Ba2Sc2Bi2As in I4/mmm, #139
functional: r2SCAN+rVV10
optical dielectric constant (real part, 633 nm): 9.4
ε2 at 633 nm: 12

Rh3AuB in R-3m, #166
functional: r2SCAN
optical dielectric constant (real part, 633 nm): -11
ε2 at 633 nm: 18